First-principles data

We ran r2SCAN with HSE06 band edges on a vacancy on the N sublattice in Zn2VN3 (Cmc21) (site 8b at 0.15 0.18 0.39) and found that its no. of unpaired electrons for defect charge +3 is 0.00, its no. of unpaired electrons for defect charge +2 is 1, its no. of unpaired electrons for defect charge +1 is 0.00 and its no. of unpaired electrons for defect charge 0 is 1.
We ran r2SCAN with HSE06 band edges on Ba substituting for Rb in Rb2Li14Pb3O14 (Immm) (remark: further charges may be stable) and found that its no. of unpaired electrons for defect charge +1 is 0.00 and its no. of unpaired electrons for defect charge 0 is 1.
We ran r2SCAN with HSE06 band edges on Al substituting for Ti in Sr2TiO(PO4)2 (Cc) (remark: further charges may be stable) and found that its no. of unpaired electrons for defect charge 0 is 1 and its no. of unpaired electrons for defect charge -1 is 0.00.
We ran r2SCAN with HSE06 band edges on Mg vacancy in BaMgO2 (Cmcm) and found that its no. of unpaired electrons for defect charge +2 is 2, its no. of unpaired electrons for defect charge +1 is 1, its no. of unpaired electrons for defect charge 0 is 0.00, its no. of unpaired electrons for defect charge -1 is 1 and its no. of unpaired electrons for defect charge -2 is 0.00.
We ran r2SCAN with HSE06 band edges on Mg substituting for Ga in SrGa2O4 (P21/c) (site 4e at 0.3 0.59 0.89) (remark: further charges may be stable) and found that its no. of unpaired electrons for defect charge 0 is 1 and its no. of unpaired electrons for defect charge -1 is 0.00.
We ran r2SCAN with HSE06 band edges on interstitial S in tetragonal In2S3 and found that its no. of unpaired electrons for defect charge +2 is 0.00, its no. of unpaired electrons for defect charge +1 is 1 and its no. of unpaired electrons for defect charge 0 is 0.00.
When interstitial Na in Na3AsS3 (P213) is calculated with r2SCAN with HSE06 band edges (remark: further charges may be stable), the no. of unpaired electrons for defect charge +1 is 0.00 and the no. of unpaired electrons for defect charge 0 is 1.
When S substituting for F in fluorite CaF2 is calculated with r2SCAN with HSE06 band edges (remark: further charges may be stable), the no. of unpaired electrons for defect charge +3 is 0.00, the no. of unpaired electrons for defect charge +2 is 1, the no. of unpaired electrons for defect charge +1 is 0.00, the no. of unpaired electrons for defect charge 0 is 1 and the no. of unpaired electrons for defect charge -1 is 0.00.
When vanadium substituting for Zn in ordered Cd0.75Zn0.25Te (P-43m) is calculated with r2SCAN+rVV10 with HSE06 band edges, the no. of unpaired electrons for defect charge +1 is 2 and the no. of unpaired electrons for defect charge 0 is 3.
We ran r2SCAN with HSE06 band edges on Cl substituting for O in ZrSi2O6 (C2/c) (site 8f at 0.14 0.26 0.21) (remark: further charges may be stable) and found that its no. of unpaired electrons for defect charge +1 is 0.00, its no. of unpaired electrons for defect charge 0 is 1 and its no. of unpaired electrons for defect charge -1 is 0.00.
We ran r2SCAN with HSE06 band edges on F substituting for S in CuAlGeS4 (I-4) and found that its no. of unpaired electrons for defect charge +1 is 0.00, its no. of unpaired electrons for defect charge 0 is 1 and its no. of unpaired electrons for defect charge -1 is 0.00.